With SevenNet-l3i5 (machine-learned potential), we obtain for Cs4KCuO2S (space group P4/mmm) a cell volume (Z = 1) of 314.3 Å³ and a volume per atom of 34.92 Å³.
Calculations on Cs₅AuI₄ (space group I4/mmm) with DFT (PBEsol) yield a unit cell volume (20 atoms) of 1080 Å³.
With SevenNet-l3i5 (machine-learned potential), we obtain for MgMnTeO₆ (space group P312) (remark: not the ground state) a volume of the unit cell (Z = 1) of 101.5 Å³.
Calculations on Co4CuGa5 (space group P4/mmm) with DFT (r2SCAN) yield a volume of the conventional unit cell of 119.5 Å³ and a number of formula units Z of 1.
With DFT (r2SCAN), we obtain for Tl₂Ba₂HfNb₂O₁₀ (space group Cmcm) a unit cell volume (Z = 4) of 1044 Å³.
With DFT (r2SCAN), we obtain for K₃TaNb₂(BO₃)₆ (space group P1̄) a unit cell volume (Z = 1) of 375.9 Å³ and a volume per atom of 12.53 Å³.
With CHGNet 0.3.0 (machine-learned potential), we obtain for NiAs₂O₄ (space group P4₂/mbc) a unit cell volume (28 atoms) of 409.5 Å³ and a volume per atom of 14.63 Å³.
Calculations on La₃Cu₄Ag₂ (space group C2/m) with DFT (r2SCAN) yield a unit cell volume of 397.8 Å³ and a number of atoms in the cell of 18.
With rVV10, we obtain for YCl (space group C2/m) a cell volume (Z = 4) of 223.7 Å³ and a volume per atom of 27.96 Å³.
Calculations on GaAlBN₃ (space group P3m1) with DFT (r2SCAN) yield a unit-cell volume of 55.70 Å³ and a number of atoms in the cell of 6.
With DFT (r2SCAN), we obtain for CrGa (space group P2₁3) (remark: not the ground state; doubtful) a cell volume V (Z = 4) of 105.5 Å³.
With PET-OMAD-S (machine-learned potential), we obtain for AgZr2Al (space group P4/mmm) a volume of the conventional unit cell of 75.36 Å³, a number of atoms in the cell of 4 and a volume per atom of 18.84 Å³.
Calculations on VWP₂ (space group Imm2) with PET-MAD-S 1.6 (machine-learned potential) yield a unit cell volume (8 atoms) of 111.4 Å³ and a volume per atom of 13.92 Å³.
Calculations on Sb₂Te₃ (space group R3̄m) with PBE+D3(BJ) yield a unit cell volume (hexagonal axes) of 472.1 Å³ and a number of formula units Z of 3.
Calculations on Mg₂NiIr₅B₂ (space group P4/mbm) with DFT (r2SCAN) yield a cell volume V (Z = 2) of 252.6 Å³ and a volume per atom of 12.63 Å³.
With PET-OMAD-S (machine-learned potential), we obtain for In₂Al₄P₃Sb₃ (space group P3m1) a unit cell volume of 313.5 Å³, a number of atoms in the cell of 12 and a volume per atom of 26.12 Å³.
Calculations on Ta6AgAu (space group Pm-3) with EAM (force field) yield a unit-cell volume of 150.5 Å³ and a number of atoms in the cell of 8.
With r2SCAN+rVV10, we obtain for ZrOSe (space group P2₁3) a unit cell volume of 197.9 Å³ and a number of atoms in the cell of 12.
With PET-OMat-S (machine-learned potential), we obtain for W₃Ta₂NbAl₂ (space group Pm) a unit cell volume of 132.7 Å³, a number of formula units Z of 1 and a volume per atom of 16.59 Å³.
With rev-vdW-DF2, we obtain for Zr₂PdZn (space group Fm3̄m) a cell volume V of 299.2 Å³ and a number of formula units Z of 4.
Calculations on MgHf3Ti2Ni6 (space group Immm) with DFT (PBEsol) yield a unit cell volume (Z = 2) of 348.1 Å³ and a volume per atom of 14.51 Å³.
With r2SCAN+rVV10, we obtain for Ca₄PtBiO (space group I4mm) a volume of the conventional unit cell of 338.7 Å³ and a number of formula units Z of 2.
Calculations on CsTaNbS₄ (space group Pmm2) with DFT (r2SCAN) yield a cell volume of 346.8 Å³ and a number of formula units Z of 2.
With DFT (PBEsol), we obtain for Al₃Ga₅P₄As₄ (space group P1̄) a cell volume V of 280.4 Å³ and a number of formula units Z of 1.